trigonal ZnCd<sub>3</sub>S<sub>3</sub>Te (P3m1) | GGA-PBEsol | volume of the conventional unit cell: 203.3 Å³ | number of atoms in the cell: 8 | volume per atom: 25.41 Å³
rhombohedral AlIn<sub>2</sub>ScO<sub>6</sub> (R3) | MACE-MPA-0 (machine-learned potential) | volume of the conventional unit cell (hexagonal axes, Z = 3): 350.2 Å³ | volume per atom: 11.67 Å³
RbBa3Hf3O8ClF2 (P4/nmm) | r²SCAN | volume of the conventional unit cell: 577.4 Å³ | number of atoms in the cell: 36
InGa3AsSb3 (P3m1) | GGA-PBEsol | volume of the conventional unit cell: 228.1 Å³ | number of atoms in the cell: 8